Formula	Space group	System	observed	Theory	Remark	Result
HfPtGe	Pnma	-	-	r2SCAN	-	G_Hill 87.34 GPa; VRH Young's modulus 227.2 GPa; Voigt-Reuss-Hill Poisson ratio ν_VRH 0.300; polycrystalline longitudinal elastic wave velocity vl 4.562 km s⁻¹; polycrystalline transverse sound velocity 2.437 km s⁻¹; Debye temperature from elastic constants 316.5 K
lead monoselenide	#186	-	PbSe (clausthalite, Fm-3m): shear modulus = 25.9 GPa, Young's modulus = 66.9 GPa	rev-vdW-DF2	-	G_Hill 11.79 GPa; VRH Young's modulus 30.23 GPa; elastic stiffness coefficient c11 50.00 GPa; elastic stiffness coefficient c12 22.76 GPa; elastic stiffness coefficient c13 14.99 GPa; elastic stiffness coefficient c33 22.96 GPa
La2Pd2O3N	#69	-	-	MACE-MPA-0 (machine-learned potential)	-	G_Hill 53.58 GPa; VRH Young's modulus 141.9 GPa; Voigt-Reuss-Hill Poisson ratio ν_VRH 0.325; polycrystalline longitudinal elastic wave velocity vl 5.094 km s⁻¹; polycrystalline transverse sound velocity 2.596 km s⁻¹; Debye temperature from elastic constants 355.8 K
VWIrPt	#47	-	-	PET-OMat-S (machine-learned potential)	-	G_Hill 150.5 GPa; VRH Young's modulus 383.9 GPa; Voigt-Reuss-Hill Poisson ratio ν_VRH 0.275; polycrystalline longitudinal elastic wave velocity vl 5.253 km s⁻¹; polycrystalline transverse sound velocity 2.925 km s⁻¹; Debye temperature from elastic constants 396.1 K
Au2Ag3	#10	-	-	EAM (force field)	-	G_Hill 33.51 GPa; VRH Young's modulus 92.15 GPa; total energy with respect to the R-3m structure 5.14 meV/atom; Voigt-Reuss-Hill Poisson ratio ν_VRH 0.375; polycrystalline longitudinal elastic wave velocity vl 3.440 km s⁻¹; polycrystalline transverse sound velocity 1.537 km s⁻¹
Mo4Fe	#87	-	-	MACE-MPA-0 (machine-learned potential)	-	G_Hill 87.17 GPa; VRH Young's modulus 232.9 GPa; elastic stiffness coefficient c11 356.8 GPa; elastic stiffness coefficient c12 183.3 GPa; elastic stiffness coefficient c13 171.1 GPa; elastic stiffness coefficient c33 362.8 GPa
Ti2Sn	#194	-	-	PET-OMAD-S (machine-learned potential)	-	G_Hill 53.70 GPa; VRH Young's modulus 139.2 GPa; elastic stiffness coefficient c11 198.2 GPa; elastic stiffness coefficient c12 120.0 GPa; elastic stiffness coefficient c13 28.42 GPa; elastic stiffness coefficient c33 273.6 GPa
Nb8Re	I4/mmm	-	-	GFN1-xTB (tight binding)	-	G_Hill 44.40 GPa; VRH Young's modulus 116.1 GPa; elastic stiffness coefficient c11 145.1 GPa; elastic stiffness coefficient c12 73.70 GPa; elastic stiffness coefficient c13 77.78 GPa; elastic stiffness coefficient c33 154.8 GPa
Y5BSe4	#87	-	-	MACE-MPA-0 (machine-learned potential)	-	G_Hill 45.45 GPa; VRH Young's modulus 112.8 GPa; elastic stiffness coefficient c11 135.6 GPa; elastic stiffness coefficient c12 39.91 GPa; elastic stiffness coefficient c13 27.56 GPa; elastic stiffness coefficient c33 197.4 GPa
HfTiLiCuSn4	#25	-	-	PET-OMat-S (machine-learned potential)	-	G_Hill 41.27 GPa; VRH Young's modulus 105.8 GPa; Voigt-Reuss-Hill Poisson ratio ν_VRH 0.281; polycrystalline longitudinal elastic wave velocity vl 4.092 km s⁻¹; polycrystalline transverse sound velocity 2.258 km s⁻¹; Debye temperature from elastic constants 276.9 K
La3Au3BiSbPH3	#146	-	-	SevenNet-0+D3(BJ) (machine-learned potential)	-	G_Hill 14.90 GPa; VRH Young's modulus 41.73 GPa; elastic stiffness coefficient c11 87.45 GPa; elastic stiffness coefficient c12 54.12 GPa; elastic stiffness coefficient c13 64.25 GPa; elastic stiffness coefficient c33 90.56 GPa
PbSi7C8	#216	-	-	vdW-DF2	-	G_Hill 150.1 GPa; VRH Young's modulus 346.3 GPa; elastic stiffness coefficient c11 319.6 GPa; elastic stiffness coefficient c12 90.49 GPa; elastic stiffness coefficient c44 179.8 GPa
Ca4MgSe5	#166	-	-	MACE-MPA-0 (machine-learned potential)	-	G_Hill 32.58 GPa; VRH Young's modulus 80.80 GPa; elastic stiffness coefficient c11 92.41 GPa; elastic stiffness coefficient c12 31.11 GPa; elastic stiffness coefficient c13 31.67 GPa; elastic stiffness coefficient c33 92.44 GPa
diindium pentatelluride	#12	-	-	rVV10	-	G_Hill 11.75 GPa; VRH Young's modulus 29.90 GPa; Voigt-Reuss-Hill Poisson ratio ν_VRH 0.272
MgAgI3	R-3	-	-	PET-MAD-S 1.6 (machine-learned potential)	-	G_Hill 6.25 GPa; VRH Young's modulus 16.37 GPa; elastic stiffness coefficient c11 42.88 GPa; elastic stiffness coefficient c12 20.37 GPa; elastic stiffness coefficient c13 4.83 GPa; elastic stiffness coefficient c33 12.78 GPa
BaSrPCl	#160	-	-	PET-MAD-S 1.6 (machine-learned potential)	-	G_Hill 18.11 GPa; VRH Young's modulus 44.67 GPa; elastic stiffness coefficient c11 58.11 GPa; elastic stiffness coefficient c12 16.60 GPa; elastic stiffness coefficient c13 16.13 GPa; elastic stiffness coefficient c33 40.64 GPa
Ca2Mn3FeC4	#5	-	-	PET-OMat-S (machine-learned potential)	-	G_Hill 72.51 GPa; VRH Young's modulus 191.6 GPa; highest zone-center phonon frequency of the computed cell 699.2 cm⁻¹; alloy formation enthalpy from the Fddd parent compounds CaFe2C2 and CaMn2C2 3.642 meV/atom; Voigt-Reuss-Hill Poisson ratio ν_VRH 0.321; polycrystalline longitudinal elastic wave velocity vl 7.400 km s⁻¹
CdNiSnSe4	I-4	-	-	MACE-MPA-0 (machine-learned potential)	not the ground state	G_Hill 12.31 GPa; VRH Young's modulus 31.54 GPa; elastic stiffness coefficient c11 34.99 GPa; elastic stiffness coefficient c12 21.33 GPa; elastic stiffness coefficient c13 19.43 GPa; elastic stiffness coefficient c33 28.22 GPa
W2NiPt	Pmmm	-	-	MACE-MPA-0 (machine-learned potential)	-	G_Hill 88.63 GPa; VRH Young's modulus 242.4 GPa; Voigt-Reuss-Hill Poisson ratio ν_VRH 0.368; polycrystalline longitudinal elastic wave velocity vl 4.881 km s⁻¹; polycrystalline transverse sound velocity 2.234 km s⁻¹; Debye temperature from elastic constants 307.2 K
InNbO4	P2/c	-	-	PBEsol	-	G_Hill 64.87 GPa; VRH Young's modulus 173.2 GPa; Voigt-Reuss-Hill Poisson ratio ν_VRH 0.335; polycrystalline longitudinal elastic wave velocity vl 6.468 km s⁻¹; polycrystalline transverse sound velocity 3.225 km s⁻¹; Debye temperature from elastic constants 469.8 K
InAl2As2Sb	#6	-	-	MACE-MPA-0 (machine-learned potential)	-	G_Hill 24.41 GPa; VRH Young's modulus 64.05 GPa; Voigt-Reuss-Hill Poisson ratio ν_VRH 0.312; estimated Vickers hardness (empirical correlation) 3.686 GPa; polycrystalline longitudinal elastic wave velocity vl 4.451 km s⁻¹; polycrystalline transverse sound velocity 2.326 km s⁻¹
Rb3FeH6	#225	-	-	LDA	-	G_Hill 16.86 GPa; VRH Young's modulus 41.93 GPa; elastic stiffness coefficient c11 58.48 GPa; elastic stiffness coefficient c12 11.58 GPa; elastic stiffness coefficient c44 13.49 GPa; largest single-site spin moment (m_max) 1.026 μ_B
ZrNb2Si2C5	#156	P3m1 order with 30% unlike pairs	-	PET-OMat-S (machine-learned potential)	-	G_Hill 50.69 GPa; VRH Young's modulus 138.4 GPa; elastic stiffness coefficient c11 274.8 GPa; elastic stiffness coefficient c12 104.9 GPa; elastic stiffness coefficient c13 116.7 GPa; elastic stiffness coefficient c33 322.0 GPa
In2GaP2Sb	#156	-	-	PET-OMat-S (machine-learned potential)	-	G_Hill 23.85 GPa; VRH Young's modulus 61.65 GPa; elastic stiffness coefficient c11 77.80 GPa; elastic stiffness coefficient c12 32.35 GPa; elastic stiffness coefficient c13 31.11 GPa; elastic stiffness coefficient c33 103.4 GPa
CaLaAuCu	#216	-	-	PET-OMAD-S (machine-learned potential)	-	G_Hill 21.93 GPa; VRH Young's modulus 58.48 GPa; elastic stiffness coefficient c11 83.99 GPa; elastic stiffness coefficient c12 45.73 GPa; elastic stiffness coefficient c44 24.02 GPa; Voigt-Reuss-Hill Poisson ratio ν_VRH 0.333
Ga4AlSb4As	#119	-	-	PBEsol	-	G_Hill 31.63 GPa; VRH Young's modulus 79.38 GPa; elastic stiffness coefficient c11 102.0 GPa; elastic stiffness coefficient c12 20.84 GPa; elastic stiffness coefficient c13 39.32 GPa
Sr4MnCuO6	#12	-	-	HSE06	-	G_Hill 47.84 GPa; VRH Young's modulus 121.9 GPa; highest zone-center phonon frequency of the computed cell 643.2 cm⁻¹; largest single-site spin moment (m_max) 3.290 μ_B; alloy formation enthalpy from the Immm parent compounds Sr2CuO3 and Sr2MnO3 -55.37 meV/atom; Voigt-Reuss-Hill Poisson ratio ν_VRH 0.274
AgRhGeS4	#74	-	-	MACE-MPA-0 (machine-learned potential)	-	G_Hill 30.47 GPa; VRH Young's modulus 81.67 GPa; Voigt-Reuss-Hill Poisson ratio ν_VRH 0.340; polycrystalline longitudinal elastic wave velocity vl 4.984 km s⁻¹; polycrystalline transverse sound velocity 2.452 km s⁻¹; Debye temperature from elastic constants 305.7 K
ZnHg3S2TeSe	#44	-	-	Stillinger-Weber (force field)	-	G_Hill 21.80 GPa; VRH Young's modulus 58.55 GPa; highest zone-center phonon frequency of the computed cell 398.6 cm⁻¹; Voigt-Reuss-Hill Poisson ratio ν_VRH 0.343; polycrystalline longitudinal elastic wave velocity vl 3.518 km s⁻¹; polycrystalline transverse sound velocity 1.721 km s⁻¹
CaGa2S3Se	P1	-	-	SevenNet-l3i5 (machine-learned potential)	-	G_Hill 12.13 GPa; VRH Young's modulus 31.37 GPa; Voigt-Reuss-Hill Poisson ratio ν_VRH 0.293; polycrystalline longitudinal elastic wave velocity vl 3.518 km s⁻¹; polycrystalline transverse sound velocity 1.905 km s⁻¹; Debye temperature from elastic constants 216.0 K
SnPbYI7	#8	-	-	PET-OMAD-S (machine-learned potential)	-	G_Hill 6.88 GPa; VRH Young's modulus 16.97 GPa; Voigt-Reuss-Hill Poisson ratio ν_VRH 0.234; polycrystalline longitudinal elastic wave velocity vl 1.910 km s⁻¹; polycrystalline transverse sound velocity 1.126 km s⁻¹; Debye temperature from elastic constants 108.7 K
Fr3KBr3Cl	#38	-	-	PBEsol	-	G_Hill 5.78 GPa; VRH Young's modulus 15.10 GPa; highest zone-center phonon frequency of the computed cell 123.4 cm⁻¹; alloy formation enthalpy from the Cmmm parent compounds Fr3KBr4 and Fr3KCl4 5.244 meV/atom; Voigt-Reuss-Hill Poisson ratio ν_VRH 0.307; polycrystalline longitudinal elastic wave velocity vl 2.132 km s⁻¹